Computed values

crystal  space group  case  functional  result
monoclinic holmium nickel tantalum oxide (Ho₃Ni₂TaO₉)  P2₁/c  -  r2SCAN+U  formation enthalpy -3.13 eV/atom
TeO2  P-1  at 300 K  r2SCAN+rVV10  median heat-carrier MFP 25 nm; median v_g (heat carriers) 2.1 km/s; median relaxation time τ of the heat carriers 10 ps